Calculated properties

| crystal | space group | method | result |
|---|---|---|---|
| Al2WO6 | P4_2/mnm | DFT (r2SCAN) | electron Frohlich coupling 2.23; electron polaron binding 217 meV; electron polaron mass 1.7 m_e; hole Frohlich coupling 2.69; hole polaron binding 265 meV; hole polaron mass 2.9 m_e |
| In2Ta3Cl9 | C2/m | r2SCAN+rVV10 and r2SCAN | electron Frohlich coupling 3.94; electron polaron binding 68 meV; electron polaron mass 4.1 m_e; hole Frohlich coupling 3.56; hole polaron binding 61 meV; hole polaron mass 2.8 m_e |
| paralaurionite (lead hydroxide chloride) | - | r2SCAN+rVV10 and r2SCAN | electron Frohlich coupling 2.69; electron polaron binding 85 meV; electron polaron mass 0.77 m_e; hole Frohlich coupling 5.08; hole polaron binding 169 meV; mean longitudinal polar phonon 30 meV |
| KIn(C2O4)2·4H2O | I4_1/a | r2SCAN+rVV10 and r2SCAN | electron Frohlich coupling 12.0; mean longitudinal polar phonon 49 meV |
| Dy2O3 | P-3m1 | DFT (r2SCAN) | electron Frohlich coupling 2.40; electron polaron binding 163 meV; electron polaron mass 1.3 m_e; hole Frohlich coupling 2.83; hole polaron binding 194 meV; hole polaron mass 2.0 m_e |
| Ba2Mg2Sb3 | C2/m | r2SCAN+rVV10 and r2SCAN | electron Frohlich coupling 0.838; electron polaron binding 16 meV; electron polaron mass 0.58 m_e; hole Frohlich coupling 0.905; hole polaron binding 17 meV; hole polaron mass 0.63 m_e |
| Cs2Ba3Cu2Sb2S10 | C2/m | r2SCAN+rVV10 and r2SCAN | electron Frohlich coupling 2.74; electron polaron binding 59 meV; electron polaron mass 2.1 m_e; hole Frohlich coupling 4.37; hole polaron binding 97 meV; mean longitudinal polar phonon 21 meV |
| Ba9Y2Si6O24 | R-3 | DFT (r2SCAN) | electron Frohlich coupling 3.74; electron polaron binding 155 meV; electron polaron mass 1.2 m_e; hole Frohlich coupling 19.2; mean longitudinal polar phonon 39 meV |
| PbFCl-type barium hydride chloride | - | DFT (r2SCAN) | electron Frohlich coupling 2.50; electron polaron binding 118 meV; electron polaron mass 0.91 m_e; hole Frohlich coupling 5.54; mean longitudinal polar phonon 46 meV |
| lithium metaplumbate | C2/c | DFT (r2SCAN) | electron Frohlich coupling 2.11; electron polaron binding 124 meV; electron polaron mass 0.61 m_e; mean longitudinal polar phonon 57 meV |
| Ca5Al2Sb6 | Pbam | r2SCAN+rVV10 and r2SCAN | electron Frohlich coupling 0.431; electron polaron binding 11 meV; electron polaron mass 0.38 m_e; hole Frohlich coupling 0.535; hole polaron binding 13 meV; hole polaron mass 0.49 m_e |
| NaB3H8 | Pmn21 | r2SCAN+rVV10 and r2SCAN | electron Frohlich coupling 7.62; mean longitudinal polar phonon 25 meV |